Within r²SCAN, La$_3$Pd$_7$Ge$_4$ (space group C2/m, No. 12) is found to have a unscreened plasma energy of free electrons of 2.67 eV, a least unscreened plasma energy over polarisations of 2.33 eV, a lowest plasmon of 12.98 eV, a sunlight absorbed by an opaque piece of 46 %, a daylight through a 10 nm film of 27 % and a width of hyperbolic range of 0.00 eV.
PtRhS$_4$ (space group C2/m, No. 12) was studied in r²SCAN+rVV10, where its unscreened plasma energy of free electrons equals 3.58 eV, its least unscreened plasma energy over polarisations equals 2.77 eV, its lowest plasmon equals 22.35 eV, its sunlight absorbed by an opaque piece equals 54 %, its daylight through a 10 nm film equals 28 % and its width of hyperbolic range equals 0.00 eV.
AgZnAl$_2$ (space group P2/m, No. 10) was studied in r²SCAN, where its unscreened plasma energy of free electrons equals 8.85 eV, its least unscreened plasma energy over polarisations equals 7.38 eV, its lowest plasmon equals 14.18 eV, its plasmonic quality −ε1/ε2 at 633 nm equals 1.1, its sunlight absorbed by an opaque piece equals 19 % and its daylight through a 10 nm film equals 17 %.
VMnGa2 (space group P4/mmm) was studied in r²SCAN, where its unscreened plasma energy of free electrons equals 4.36 eV, its lowest plasmon equals 16.17 eV, its sunlight absorbed by an opaque piece equals 46 %, its daylight through a 10 nm film equals 28 %, its width of hyperbolic range equals 0.00 eV and its mean interband ε2 from 800 to 2500 nm equals 34.
Sc$_2$CrGaC (space group P4/mmm, No. 123) was studied in r²SCAN, where its unscreened plasma energy of free electrons equals 3.37 eV, its least unscreened plasma energy over polarisations equals 3.02 eV, its lowest plasmon equals 14.54 eV, its sunlight absorbed by an opaque piece equals 53 %, its daylight through a 10 nm film equals 26 % and its width of hyperbolic range equals 0.00 eV.
Within r²SCAN, Mg$_7$Zr$_2$ (space group P-31m, No. 162) is found to have a unscreened plasma energy of free electrons of 2.65 eV, a lowest plasmon of 12.36 eV, a plasmonic quality −ε1/ε2 at 633 nm of 0.44, a sunlight absorbed by an opaque piece of 32 %, a daylight through a 10 nm film of 16 % and a width of hyperbolic range of 0.00 eV.
Within r²SCAN, Au$_6$SnBi (space group Pmm2, No. 25) is found to have a unscreened plasma energy of free electrons of 5.25 eV, a least unscreened plasma energy over polarisations of 4.72 eV, a lowest plasmon of 11.29 eV, a plasmonic quality −ε1/ε2 at 633 nm of 0.55, a sunlight absorbed by an opaque piece of 30 % and a daylight through a 10 nm film of 19 %.
Within r²SCAN, Cu4Au3Al (space group P4/mmm) is found to have a unscreened plasma energy of free electrons of 6.84 eV, a least unscreened plasma energy over polarisations of 5.95 eV, a plasmonic quality −ε1/ε2 at 633 nm of 1.5, a sunlight absorbed by an opaque piece of 22 %, a daylight through a 10 nm film of 34 % and a width of hyperbolic range of 0.00 eV.
Within r²SCAN, Sr$_2$Zn$_7$Si (space group P-4m2, No. 115) is found to have a unscreened plasma energy of free electrons of 5.41 eV, a least unscreened plasma energy over polarisations of 3.86 eV, a lowest plasmon of 11.61 eV, a plasmonic quality −ε1/ε2 at 633 nm of 0.27, a sunlight absorbed by an opaque piece of 31 % and a daylight through a 10 nm film of 27 %.
NbMo$_3$ (space group P4/mmm, No. 123) was studied in r²SCAN, where its unscreened plasma energy of free electrons equals 7.69 eV, its lowest plasmon equals 11.16 eV, its plasmonic quality −ε1/ε2 at 633 nm equals 0.09, its sunlight absorbed by an opaque piece equals 33 %, its daylight through a 10 nm film equals 14 % and its width of hyperbolic range equals 0.00 eV.
Within r²SCAN, Sr3Au2P4 (space group C2/m) is found to have a unscreened plasma energy of free electrons of 2.97 eV, a least unscreened plasma energy over polarisations of 1.19 eV, a lowest plasmon of 13.79 eV, a sunlight absorbed by an opaque piece of 59 %, a daylight through a 10 nm film of 37 % and a width of hyperbolic range of 0.39 eV.
Within r²SCAN, Sc$_2$Pd$_9$Pt (space group P4/mmm, No. 123) is found to have a unscreened plasma energy of free electrons of 3.76 eV, a least unscreened plasma energy over polarisations of 2.50 eV, a lowest plasmon of 8.69 eV, a sunlight absorbed by an opaque piece of 39 %, a daylight through a 10 nm film of 20 % and a width of hyperbolic range of 0.00 eV.